First-principles data

Formula	Symmetry	Method	Unit cell volume [Å³]	Number of formula units Z
SiGe	Pnnm	r²SCAN	170.4	4